First-principles data

| compound | symmetry | theory | result |
|---|---|---|---|
| tetragonal Hf5CuZn4 | P4/mmm, no. 123 | DFT-r2SCAN | conventional cell volume (10 atoms) 174.6 Å³ |
| monoclinic CuMnTeO6 | Pc, no. 7 | r2SCAN+U | unit cell volume (18 atoms) 186.3 Å³ |
| trigonal Sb2Se3 | P-31m, no. 162 | DFT-r2SCAN | unit cell volume 450.9 Å³; number of formula units Z 2 |
| rhombohedral Cu2Cr3SbS8 | R-3m, no. 166 | DFT-PBEsol | cell volume (hexagonal axes, 42 atoms) 725.5 Å³ |
| hexagonal WS2 | P6_3/mmc, no. 194 | PBE+D3(BJ) | unit-cell volume (6 atoms) 104.6 Å³ |
| triclinic SrLa3Cr2Ru2O12 | P1, no. 1 | r2SCANh | unit cell volume (Z = 1) 240.4 Å³ |
| rhombohedral Co4GeSi3 | R3, no. 146 | GFN1-xTB (tight binding) | conventional cell volume (hexagonal axes) 278.1 Å³; number of formula units Z 3 |
| orthorhombic Zr2PtSi2 | Immm, no. 71 | DFT-HSE06 | unit cell volume (10 atoms) 168.0 Å³ |